- AgGaTe2 (silver gallium telluride) (P-4m2), electrons: r2SCAN + SOC (remark: The undoped crystal's own electrons and holes change the coefficient by 10 μV/K or more up to 10¹⁸ per cm³ at 300 K, up to 10¹⁹ at 600 K and up to 10¹⁹ at 900 K, and the second set's often at heavier doping and lower temperature too. Those values hang on the gap, and on giving electrons and holes the same relaxation time. r2SCAN usually makes a gap too narrow. HSE06 gives these bands a gap of 0.31 eV) S (300 K, doping 1e+18 cm⁻³) -137 μV/K, S (300 K, doping 1e+19 cm⁻³) -133 μV/K, S (300 K, doping 1e+20 cm⁻³) -54 μV/K
- Ba4ZrN4 (P-1), electrons: r2SCAN + SOC S (300 K, doping 1e+18 cm⁻³) -507 μV/K, S (300 K, doping 1e+19 cm⁻³) -311 μV/K, S (300 K, doping 1e+20 cm⁻³) -132 μV/K, S (300 K, doping 1e+21 cm⁻³) -32 μV/K
- Sr2GeSe2S2 (Ama2), electrons: r2SCAN + SOC S (300 K, doping 1e+18 cm⁻³) -414 μV/K, S (300 K, doping 1e+19 cm⁻³) -223 μV/K, S (300 K, doping 1e+20 cm⁻³) -75 μV/K
- MgH4C4O6 (C2/c), holes: HSE06 + SOC (remark: The holes are so heavy that they may hop rather than move in bands, which the calculation assumes) S (300 K, doping 1e+18 cm⁻³) 737 μV/K, S (300 K, doping 1e+19 cm⁻³) 539 μV/K, S (300 K, doping 1e+20 cm⁻³) 340 μV/K, S (300 K, doping 1e+21 cm⁻³) 140 μV/K